DFT results

[HSE] MgCd2ZnSe4 (I-4), (110) surface, ending in Se over MgCd, from the bulk band edges: surface ionization potential = 6.4 eV
[r2SCAN+rVV10 shifted to the HSE06 gap] Sr3AsP (C2/c): long-wavelength index of refraction = 2.61, electronic dielectric constant = 6.81, refractive index at 589 nm = 3.21, optical birefringence (λ → ∞) = 0.054, birefringence (λ = 589 nm) = 0.251, lowest photon energy with direct absorption coefficient α_dir ≥ 1 μm⁻¹ = 1.74 eV
[r2SCAN+U+rVV10] CuRuO4 (I41/a): free-carrier plasma energy without interband screening = 2.56 eV, lowest unscreened intraband plasma energy over electric-field directions = 1.77 eV, energy of the lowest plasmon mode = 8.73 eV, total solar absorptance of an opaque surface = 65 %, VLT (10 nm film) = 38 %, spectral width of the indefinite-permittivity range = 0.00 eV
[r2SCAN+rVV10 with HSE06 band edges] AlGaSb2 (I-42d), Ga vacancy defect (Vac_Ga), in the growth that favours it most (remark: further charges may be stable): E_form at the VBM (q = +1) = 2.64 eV, E_form at the VBM (q = -1) = 2.80 eV, E_form at the VBM (q = -2) = 3.21 eV, E_form at the VBM (q = -3) = 3.91 eV
[r²SCAN] AgCLa (C2/m): C11 = 130 GPa, C12 = 68.2 GPa, C13 = 53.0 GPa, C22 = 86.1 GPa, C23 = 49.6 GPa, C33 = 72.5 GPa
[r²SCAN] Ca3In3NiSn2 (P-62m): mean Bader charge on calcium atoms = 1.35 e, mean Bader charge on nickel atoms = -0.80 e, mean Bader charge on indium atoms = -0.21 e, mean Bader charge on tin atoms = -1.31 e
[r²SCAN] B6Co12Y (R-3m): mean coefficient of linear thermal expansion at 100 K = 4.2 10⁻⁶/K, mean coefficient of linear thermal expansion at 200 K = 7.6 10⁻⁶/K, mean coefficient of linear thermal expansion at room temperature = 9.2 10⁻⁶/K, mean coefficient of linear thermal expansion at 400 K = 10.0 10⁻⁶/K, mean coefficient of linear thermal expansion at 500 K = 10.5 10⁻⁶/K, mean coefficient of linear thermal expansion at 700 K = 11.0 10⁻⁶/K
[HSEsol] K2ZnSb2Te5 (P21/m): calculated smallest direct band-gap energy E_g,dir = 1.71 eV, calculated band gap with SOC = 1.24 eV, density ρ = 4.90 g/cc, decomposition energy (negative if stable) = 29 meV/atom
[r2SCANh] HgO4Y2 (Fd-3m): ε_s = 21
[r2SCANh] PRbZn (P6_3/mmc): calculated lowest direct band-gap energy E_dir = 1.595 eV
[PET-OMAD-S+D3(BJ) (machine-learned potential)] SnSi3Ge2N8 (Pm): bulk modulus B = 148 GPa
[r²SCAN] AgW7 (Cmmm), (100) face, 6.3 Å film: mean density of states in a window of roughly ±0.2 eV centred on E_F = 0.771 states/eV per atom
[HSE] Ca(OH)2 (P-3m1): calculated smallest direct band-gap energy E_g,dir = 5.89 eV
[GW (G0W0 from r2SCAN)] MgS2Se2Zn3 (R3m): calculated lowest direct band-gap energy E_dir = 2.929 eV
[r2SCAN+rVV10] Cl6PbRbTb (P-31c): electron band mass = 3.10 m₀
[PET-OMat-S (machine-learned potential)] BaBr5ClPb2 (Cm): lowest q = 0 optical phonon frequency ν_opt (minus sign if imaginary) = 21.07 cm^-1
[r2SCAN+rVV10] monolayer α-In2Se3 (octahedral In down) on PdBi2: work per unit area to rigidly separate the interface = 0.484 J/m², vertical separation d_z at the interface = 3.053 Å, WF of the contact = 3.774 eV, vacuum level shift on adding the 2D layer = 0.049 eV
[r2SCAN+rVV10] tetragonal CoPt(001) on orthorhombic ZrGe2(010): work of separation W_sep = 4.41 J/m², shortest nearest-neighbor distance across the interface = 2.42 Å, work function of CoPt minus that of ZrGe2 = 0.15 eV
[r2SCAN+rVV10] Ba2SrSb2 (P-3m1) (remark: without LO-TO splitting): highest optical phonon frequency at Γ = 122 cm^-1
[HSE06+SOC] BeCdS2 (Pmc2_1), hole carriers: S (300 K, doping 1e+18 cm⁻³) = 496 uV/K, S (300 K, doping 1e+19 cm⁻³) = 300 uV/K, S (300 K, doping 1e+20 cm⁻³) = 127 uV/K, S (300 K, doping 1e+21 cm⁻³) = 39 uV/K
[r²SCAN] CsCu2Se2 (I4/mmm): λ_dip (reflectance) = 490 nm, dip reflectance = 9 %
[vdW-DF-cx] CsCl-type AlRu, -3% uniaxial strain along [111]: mean density of states in a window of roughly ±0.2 eV centred on E_F = 0.764 states/eV per atom, average Fermi velocity = 5.705 10⁵ m/s, Drude plasma energy ħω_p averaged over directions = 7.925 eV, basal-plane Drude plasma energy ħω_p = 7.872 eV, free-carrier plasma energy in the c direction = 8.030 eV, mean ρ_0 × λ over crystal directions = 5.537 10⁻¹⁶ Ω m²
[LMBJ] BeCd3S4 (P-43m), Bi substituting for S, 1 in 16: total magnetization of the cell = 1 Bohr magnetons, maximum atom-resolved spin moment = 0.337 Bohr magnetons
[r2SCAN+rVV10] tetragonal AgCl2Cs: bulk modulus B = 22 GPa